Within r2SCAN+U, MnV₃(PO₄)₆ (P1) is found to have a nearest neighbours (P–O) of 1.51 Å, a nearest neighbours (V–O) of 1.81 Å and a nearest neighbours (Mn–O) of 1.87 Å.

Mo₄MnSi₃ (I4/mcm) was studied in DFT (r2SCAN), where its states at the Fermi level equals 0.42 per eV per atom.

Within DFT (r2SCAN), GaSn₃C₃N (Pm) is found to have a volume of 14.9 Å³ per atom.

Within r2SCAN shifted to the HSE06 gap, LaSc3(BO3)4 (C2/c) is found to have a refractive index at 589 nm (at 31° from c) of 1.77, a refractive index at 589 nm (along b) of 1.84 and a refractive index at 589 nm (at 46° from a) of 1.84. As measured, LaSc3(BO3)4 (phase not stated) has a refractive index of 1.8272 (single crystal, at 1000 nm, along y).

Cd2SnZn2Te5 (Cc) was studied in DFT (PBEsol) (remark: doubtful: the cells may differ in a second way, such as a distortion that only some of them made, so their differences needn't come from the stated change), where its calculated band gap equals 1.05 eV.

ScCu₂In (P6₃/mmc) was studied in DFT (r2SCAN), where its energy of formation equals -0.29 eV per atom.

Within DFT (r2SCAN), La₂EuSi₂ (P4/mbm) is found to have a colour CIELAB (L*) of 74, a colour CIELAB (a*) of 2, a colour CIELAB (b*) of 2 and a colour CIELAB (C*) of 3.

SiH (P3̄m1) was studied in r2SCAN+rVV10 and r2SCAN, where its strongest infrared line equals 509 cm-1, its strongest infrared line's intensity equals 270 km/mol, its total infrared intensity equals 410 km/mol and its highest polar longitudinal frequency equals 2185 cm-1.

Within DFT (PBEsol), KAgTe (P6̄2m) is found to have a density of states within about 0.4 eV of the Fermi level of 0.156 states/eV per atom.

A H interstitial in kesterite Ag₂ZnGeS₄ (I4̄) (growth conditions giving the lowest defect formation energy) was studied in r2SCAN with HSE06 band edges, where its formation energy with Fermi level at valence band top (charge +1) equals 0.35 eV and its formation energy with Fermi level at valence band top (charge -1) equals 3.64 eV.

Ca2MgIn (Cmcm) was studied in DFT (r2SCAN), where its interband ε2 (0.5 eV) equals 80, its interband ε2 (0.75 eV) equals 56, its interband ε2 (1 eV) equals 41, its interband ε2 (1.25 eV) equals 27, its interband ε2 (1.5 eV) equals 23 and its interband ε2 (2 eV) equals 11.

Within MACE-MPA-0 (machine-learned potential), Ta₂CrWN₂ (P4mm) is found to have a bulk modulus of 294 GPa.